r2SCAN+rVV10 run on cobalt mononitride (F-43m, #216) finished: Wad on Zn(0001) (r²SCAN+rVV10) = 1.76 J/m², wetting ratio with the zinc (0001) surface calculated using r2SCAN with the rVV10 van der Waals correction = 1.48